When AgScGeO4 in I-4 is calculated with MS1, the theoretical band gap is 2.15 eV.
We ran HSE06 on La-123 (Ba2LaCu3O7) in P4mm, #99 and found that its magnitude of the largest Cu magnetic moment within atomic spheres is 0.81 μB and its magnitude of the largest O magnetic moment within atomic spheres is 0.38 μB.
We ran r2SCAN on C2Nb4Pt in Cmcm, #63 and found that its 450 nm reflectance is 49 %, its 550 nm reflectance is 52 %, its 633 nm reflectance is 58 % and its 650 nm reflectance is 58 %.
When As3Ga4In3P4 in R3m, #160 is calculated with HSE12s, the V/N is 23.7 A^3/atom.
We ran r2SCAN+rVV10 with HSE06 band edges on La_Sr in P3ScSr3 in P21/c, #14 (Wyck. 4e, frac. coords 0.4 0.23 0.92, defect's lowest-energy growth limit) and found that its defect formation energy E^f for a mid-gap Fermi level is 0.33 eV.
We ran HSE06 + SOC on the Ge0.21875Si0.78125–Ge0.625Si0.375 heterointerface on Si(110) and found that its CBO (Ge0.625Si0.375 − Ge0.21875Si0.78125) is 0.074 eV, its VBO (Ge0.21875Si0.78125 − Ge0.625Si0.375) is -0.437 eV, its theoretical band gap E_g of Ge0.21875Si0.78125 is 0.938 eV and its theoretical band gap E_g of Ge0.625Si0.375 is 0.575 eV.
When Remeika phase Co4Nd3Sn13 in Pm-3n, #223 is calculated with r2SCAN, the bulk modulus K is 88 GPa.
We ran OFR2 on Li2WF6 in P312 and found that its theoretical band gap is 0.00 eV.